Calculated properties

Formula	Symmetry	Theory	Unscreened free-carrier plasma energy ħω_p [eV]	Lowest principal unscreened plasma frequency [eV]	Lowest plasmon energy [eV]	Plasmonic FOM (−Re ε/Im ε) at 633 nm	Solar absorptance αs (opaque) [%]	VLT (10 nm film) [%]
Sc2Mg3Cu2	Cmmm	DFT (r2SCAN)	3.84	2.87	12.31	1.2	28	32